A (100) thin film of La$_5$Ir$_2$Zn$_5$ (approximately 12 Å thick, indexed in the ordered unit cell, with Sm on the outermost La sites) was studied in GGA-PBEsol (remark: doubtful: the cells may differ in a second way, such as a distortion that only some of them made, so their differences needn't come from the stated change), where its minimum distance d$_{min}$ from a substitution site to any atom in the rest of the slab equals 2.929 angstrom.